[DFT (r2SCAN)] Ag3 F4 in P63/m: net magnetic moment μ = 0.14 μ_B/atom
[hybrid DFT (HSE06)] LaCo2Ga2B in P4/mmm, +3.38% shear strain between [100] and [001]: net magnetic moment μ = 0.35 μ_B/atom
[DFT (r2SCAN)] F2 Hg1 Mn1 in C2/m: net magnetic moment μ = 0.00 μ_B/atom
[DFT (r2SCAN)] Mn1 Rh1 Ru1 Zr1 in F-43m: net magnetic moment μ = 1.11 μ_B/atom
[DFT (r2SCAN)] Co1 Ir1 Zr2 in Amm2: net magnetic moment μ = 0.00 μ_B/atom
[DFT (r2SCAN)] Eu2 Fe1 H6 in Fm-3m: net magnetic moment μ = 1.56 μ_B/atom
[r²SCAN+rVV10] Y3ScCu4Ge2Si2 in Cmc21: net magnetic moment μ = 0.00 μ_B/atom
[DFT (r2SCAN)] Os2 Ru1 in Cmcm: net magnetic moment μ = 0.00 μ_B/atom
[DFT (r2SCAN)] Ga2 La2 Y1 in P4/mbm: net magnetic moment μ = 0.00 μ_B/atom
[DFT (r2SCAN)] Ag3 Au2 K1 in P6/mmm: net magnetic moment μ = 0.00 μ_B/atom
[DFT (r2SCAN)] Ge1 Ir1 Mn1 in Pnma: net magnetic moment μ = 1.34 μ_B/atom
[r²SCAN+rVV10] BaY2Mo4O16 in C2/c: net magnetic moment μ = 0.00 μ_B/atom
[DFT (r2SCAN)] Al1 Ge1 Mn6 in Pm-3: net magnetic moment μ = 0.00 μ_B/atom
[DFT (r2SCAN)] Al1 Mn2 Ta1 in Fm-3m: net magnetic moment μ = 1.15 μ_B/atom
[DFT (r2SCAN)] B1 Y6 in R-3m (remark: the magnetic order is undecided): net magnetic moment μ = 0.47 μ_B/atom
[DFT (r2SCAN)] Ga7 Mn1 Pt8 Sn8 in F-43m: net magnetic moment μ = 0.00 μ_B/atom